DFT results

Sr4SiGe3 in Cm; DFT-HSE06; volume of the unit cell: 456.6 Å³; number of atoms in the cell: 16; volume per atom: 28.54 Å³
NaFeCoAs2 in I-4m2; DFT-r2SCAN; volume of the conventional unit cell (10 atoms): 183.0 Å³; volume per atom: 18.30 Å³
YCuMnGe2 in I-4m2; DFT-HSE06; cell volume V (10 atoms): 179.5 Å³
Li2BaAg2 in P4/nmm; r²SCAN+rVV10; volume of the conventional unit cell (10 atoms): 273.5 Å³; volume per atom: 27.35 Å³
TiPt2Al in Fm-3m; EAM (force field); conventional cell volume (16 atoms): 260.2 Å³
AlB4P4Sb in I-4; DFT-r2SCAN; cell volume: 288.0 Å³; number of formula units Z: 2
Ba2AlTaO6 in P4/mmm; DFT-PBEsol; volume of the conventional unit cell: 126.9 Å³; number of atoms in the cell: 10
Mg3Si2GeN3P3 in P31m; optB88-vdW; cell volume (12 atoms): 199.8 Å³